Simulation summary

Ba2Sb2O2Se3 (C2/m) by r²SCAN with spin–orbit coupling (remark: The undoped crystal's own electrons and holes change the coefficient by 10 μV/K or more up to 10¹⁸ per cm³ at 900 K, and the second set's often at heavier doping and lower temperature too. Those values hang on the gap, and on giving electrons and holes the same relaxation time. r2SCAN usually makes a gap too narrow. HSE06 gives these bands a gap of 1.39 eV) -> intrinsic conductivity per unit relaxation time (σ/τ) at T = 600 K 0.00022 ×10¹⁸ per Ω m s, intrinsic conductivity per unit relaxation time (σ/τ) at T = 900 K 0.014 ×10¹⁸ per Ω m s
NaIn (Fd-3m) by HSE06 with spin–orbit coupling -> intrinsic conductivity per unit relaxation time (σ/τ) at T = 300 K 170 ×10¹⁸ per Ω m s, intrinsic conductivity per unit relaxation time (σ/τ) at T = 600 K 180 ×10¹⁸ per Ω m s, intrinsic conductivity per unit relaxation time (σ/τ) at T = 900 K 180 ×10¹⁸ per Ω m s
BiSbTe2S (R3m) by r²SCAN with spin–orbit coupling (remark: The undoped crystal's own electrons and holes change the coefficient by 10 μV/K or more up to 10¹⁸ per cm³ at 300 K, up to 10¹⁹ at 600 K and up to 10²⁰ at 900 K, and the second set's often at heavier doping and lower temperature too. Those values hang on the gap, and on giving electrons and holes the same relaxation time. r2SCAN usually makes a gap too narrow. HSE06 gives these bands a gap of 0.05 eV) -> intrinsic conductivity per unit relaxation time (σ/τ) at T = 600 K 0.74 ×10¹⁸ per Ω m s, intrinsic conductivity per unit relaxation time (σ/τ) at T = 900 K 2.3 ×10¹⁸ per Ω m s
SrAg4Sb2 (R-3m) by r²SCAN with spin–orbit coupling (remark: The undoped crystal's own electrons and holes change the coefficient by 10 μV/K or more up to 10²¹ per cm³ at 300 K, up to 10²¹ at 600 K and up to 10²¹ at 900 K, and the second set's often at heavier doping and lower temperature too. Those values, of which some even have their sign reversed, hang on the overlap, and on giving electrons and holes the same relaxation time. r2SCAN can close a real gap. HSE06 gives these bands no gap) -> intrinsic conductivity per unit relaxation time (σ/τ) at T = 300 K 92 ×10¹⁸ per Ω m s, intrinsic conductivity per unit relaxation time (σ/τ) at T = 600 K 93 ×10¹⁸ per Ω m s, intrinsic conductivity per unit relaxation time (σ/τ) at T = 900 K 95 ×10¹⁸ per Ω m s
ZrCuSiAs-type LaZnAsO (P4/nmm) by r²SCAN with spin–orbit coupling (remark: The undoped crystal's own electrons and holes change the coefficient by 10 μV/K or more up to 10¹⁸ per cm³ at 900 K, and the second set's often at heavier doping and lower temperature too. Those values hang on the gap, and on giving electrons and holes the same relaxation time. r2SCAN usually makes a gap too narrow. HSE06 gives these bands a gap of 1.21 eV) -> σa/τ (undoped, 600 K) 0.0031 ×10¹⁸ per Ω m s, σa/τ (undoped, 900 K) 0.076 ×10¹⁸ per Ω m s, ratio of c-axis electrical conductivity to relaxation time at 600 K without doping 0.00043 ×10¹⁸ per Ω m s, ratio of c-axis electrical conductivity to relaxation time at 900 K without doping 0.0091 ×10¹⁸ per Ω m s
ZnAl2B28 (P1) by HSE06 with spin–orbit coupling -> intrinsic conductivity normalised by the scattering time τ along the axis of highest σ at 600 K 5.9e-05 ×10¹⁸ per Ω m s, intrinsic conductivity normalised by the scattering time τ along the axis of highest σ at 900 K 0.0057 ×10¹⁸ per Ω m s, intrinsic conductivity per relaxation time σ/τ at 600 K along the second most conductive axis 4e-05 ×10¹⁸ per Ω m s, intrinsic conductivity per relaxation time σ/τ at 900 K along the second most conductive axis 0.0038 ×10¹⁸ per Ω m s, undoped electrical conductivity over relaxation time along the third principal axis at 600 K 2.1e-05 ×10¹⁸ per Ω m s, undoped electrical conductivity over relaxation time along the third principal axis at 900 K 0.0022 ×10¹⁸ per Ω m s
Cd2OS (I-42d) by r²SCAN with spin–orbit coupling (remark: The undoped crystal's own electrons and holes change the coefficient by 10 μV/K or more up to 10¹⁸ per cm³ at 600 K and up to 10¹⁹ at 900 K, and the second set's often at heavier doping and lower temperature too. Those values, of which some even have their sign reversed, hang on the gap, and on giving electrons and holes the same relaxation time. r2SCAN usually makes a gap too narrow. HSE06 gives these bands a gap of 1.33 eV) -> intrinsic conductivity per unit relaxation time (σ/τ) at T = 600 K 0.0094 ×10¹⁸ per Ω m s, intrinsic conductivity per unit relaxation time (σ/τ) at T = 900 K 0.15 ×10¹⁸ per Ω m s
LaCuW2O8 (P-1) by r²SCAN with spin–orbit coupling (remark: The undoped crystal's own electrons and holes change the coefficient by 10 μV/K or more up to 10¹⁸ per cm³ at 900 K, and the second set's often at heavier doping and lower temperature too. Those values hang on the gap, and on giving electrons and holes the same relaxation time. r2SCAN usually makes a gap too narrow. HSE06 gives these bands a gap of 2.63 eV) -> intrinsic conductivity per unit relaxation time (σ/τ) at T = 900 K 0.00069 ×10¹⁸ per Ω m s
rubidium arsenide (P6_3/mmc) by r²SCAN with spin–orbit coupling (remark: The undoped crystal's own electrons and holes change the coefficient by 10 μV/K or more up to 10¹⁹ per cm³ at 300 K, up to 10²⁰ at 600 K and up to 10²¹ at 900 K, and the second set's often at heavier doping and lower temperature too. Those values, of which some even have their sign reversed, hang on the gap, and on giving electrons and holes the same relaxation time. r2SCAN usually makes a gap too narrow. HSE06 gives these bands a gap of 0.39 eV) -> intrinsic conductivity per unit relaxation time (σ/τ) at T = 300 K 0.089 ×10¹⁸ per Ω m s, intrinsic conductivity per unit relaxation time (σ/τ) at T = 600 K 1.3 ×10¹⁸ per Ω m s, intrinsic conductivity per unit relaxation time (σ/τ) at T = 900 K 3.6 ×10¹⁸ per Ω m s
ordered Cd0.5Zn0.5Se (R3m) by HSE06 with spin–orbit coupling -> σa/τ (undoped, 900 K) 0.00022 ×10¹⁸ per Ω m s, ratio of c-axis electrical conductivity to relaxation time at 900 K without doping 0.00019 ×10¹⁸ per Ω m s
Ag2HgSiSe2S2 (Fmm2) by HSE06 with spin–orbit coupling -> σa/τ (undoped, 600 K) 0.00015 ×10¹⁸ per Ω m s, σa/τ (undoped, 900 K) 0.0091 ×10¹⁸ per Ω m s, undoped electrical conductivity over relaxation time along the b axis at 600 K 0.00018 ×10¹⁸ per Ω m s, undoped electrical conductivity over relaxation time along the b axis at 900 K 0.011 ×10¹⁸ per Ω m s, ratio of c-axis electrical conductivity to relaxation time at 600 K without doping 8.6e-05 ×10¹⁸ per Ω m s, ratio of c-axis electrical conductivity to relaxation time at 900 K without doping 0.0052 ×10¹⁸ per Ω m s
LaAgOTe (P4/nmm) by r²SCAN with spin–orbit coupling -> σa/τ (undoped, 900 K) 0.00020 ×10¹⁸ per Ω m s, ratio of c-axis electrical conductivity to relaxation time at 900 K without doping 0.00011 ×10¹⁸ per Ω m s
AgIn3P2Se2 (P-4m2) by HSE06 with spin–orbit coupling -> intrinsic conductivity per unit relaxation time (σ/τ) at T = 600 K 0.00053 ×10¹⁸ per Ω m s, intrinsic conductivity per unit relaxation time (σ/τ) at T = 900 K 0.021 ×10¹⁸ per Ω m s
Hf2ZrSe6 (C2/m) by r²SCAN with spin–orbit coupling (remark: The undoped crystal's own electrons and holes change the coefficient by 10 μV/K or more up to 10¹⁸ per cm³ at 600 K and up to 10¹⁹ at 900 K, and the second set's often at heavier doping and lower temperature too. Those values hang on the gap, and on giving electrons and holes the same relaxation time. r2SCAN usually makes a gap too narrow. HSE06 gives these bands a gap of 0.77 eV) -> intrinsic conductivity per unit relaxation time (σ/τ) at T = 300 K 0.00032 ×10¹⁸ per Ω m s, intrinsic conductivity per unit relaxation time (σ/τ) at T = 600 K 0.086 ×10¹⁸ per Ω m s, intrinsic conductivity per unit relaxation time (σ/τ) at T = 900 K 0.73 ×10¹⁸ per Ω m s
Ag2PdSnF8 (P-1) by r²SCAN with spin–orbit coupling (remark: The undoped crystal's own electrons and holes change the coefficient by 10 μV/K or more up to 10¹⁸ per cm³ at 900 K, and the second set's often at heavier doping and lower temperature too. Those values hang on the gap, and on giving electrons and holes the same relaxation time. r2SCAN usually makes a gap too narrow. HSE06 gives these bands a gap of 2.94 eV; The holes are so heavy that they may hop rather than move in bands, which the calculation assumes) -> intrinsic conductivity normalised by the scattering time τ along the axis of highest σ at 600 K 0.00015 ×10¹⁸ per Ω m s, intrinsic conductivity normalised by the scattering time τ along the axis of highest σ at 900 K 0.013 ×10¹⁸ per Ω m s, intrinsic conductivity per relaxation time σ/τ at 600 K along the second most conductive axis 8.7e-06 ×10¹⁸ per Ω m s, intrinsic conductivity per relaxation time σ/τ at 900 K along the second most conductive axis 0.00072 ×10¹⁸ per Ω m s, undoped electrical conductivity over relaxation time along the third principal axis at 600 K 8.3e-06 ×10¹⁸ per Ω m s, undoped electrical conductivity over relaxation time along the third principal axis at 900 K 0.00062 ×10¹⁸ per Ω m s
antimony triselenide (C2/m) by r²SCAN with spin–orbit coupling (remark: The undoped crystal's own electrons and holes change the coefficient by 10 μV/K or more up to 10¹⁸ per cm³ at 600 K and up to 10¹⁹ at 900 K, and the second set's often at heavier doping and lower temperature too. Those values, of which some even have their sign reversed, hang on the gap, and on giving electrons and holes the same relaxation time. r2SCAN usually makes a gap too narrow. HSE06 gives these bands a gap of 0.75 eV) -> intrinsic conductivity normalised by the scattering time τ along the axis of highest σ at 300 K 6.4e-05 ×10¹⁸ per Ω m s, intrinsic conductivity normalised by the scattering time τ along the axis of highest σ at 600 K 0.051 ×10¹⁸ per Ω m s, intrinsic conductivity normalised by the scattering time τ along the axis of highest σ at 900 K 0.72 ×10¹⁸ per Ω m s, intrinsic conductivity per relaxation time σ/τ at 300 K along the second most conductive axis 6e-05 ×10¹⁸ per Ω m s, intrinsic conductivity per relaxation time σ/τ at 600 K along the second most conductive axis 0.043 ×10¹⁸ per Ω m s, intrinsic conductivity per relaxation time σ/τ at 900 K along the second most conductive axis 0.51 ×10¹⁸ per Ω m s